DFT results

r²SCAN+rVV10 predicts that Pd2S3 [Pmmn] has an enthalpy of formation of -0.31 eV per atom.

r2SCAN predicts that NbRu2Al [Fm-3m] has an enthalpy of formation of -0.75 eV per atom.

SevenNet-0 (machine-learned potential) gives the tantalum titanium vanadium nitride TaTiVN3 [P-6, No. 174] an enthalpy of formation of -1.06 eV per atom.

revPBE+D3 gives Nb3Au [Pm-3n] an enthalpy of formation of -0.11 eV per atom.

RPA@PBEsol gives the Mn-Co-Ni compound MnCoNi2 [P4/mmm, No. 123] (remark: doubtful: it includes the strain energy of another functional's geometry) an enthalpy of formation of 0.01 eV per atom.

r2SCAN predicts that the potassium sodium cerium fluoride KNaCeF6 [P-3, No. 147] has an enthalpy of formation of -3.63 eV per atom.

r2SCAN predicts that cubic double perovskite barium gadolinium niobate has an enthalpy of formation of -3.34 eV per atom.

HSE06 predicts that ordered Cd0.6Hg0.4Se0.2Te0.8 [R3m, No. 160] has an enthalpy of formation of -0.49 eV per atom.

r²SCAN+rVV10 gives AuPI3 [P-1, No. 2] an enthalpy of formation of -0.04 eV per atom.

r2SCAN predicts that Ta2NbAsP2 [Cc, No. 9] has an enthalpy of formation of -0.92 eV per atom.

r2SCAN gives Pb2Mg(BO3)2 [C2/m] an enthalpy of formation of -2.22 eV per atom.

optPBE-vdW predicts that Ga3PAsSb [Cm] has an enthalpy of formation of -0.28 eV per atom.